First-principles data

| compound | space group | case | theory | result |
|---|---|---|---|---|
| Ga3AlN3Sb | Cm, #8 | -1.2% (001) biaxial strain | PET-OMat-S (machine-learned potential) | lowest optical phonon at the zone centre (negative if imaginary) 107.0 cm⁻¹ |
| Rh2PtAl3 | P4/mmm | - | GGA-PBEsol | volume 13.5 Å³ per atom |